Computed values

According to GGA-PBEsol, Lu2AsBi (space group P4/nmm) has a unit cell volume (Z = 2) of 228.8 Å³.
At the r2SCAN+rVV10 level, Nb3O2Te4 (space group C2/m, no. 12) shows a unit cell volume (18 atoms) of 439.6 Å³.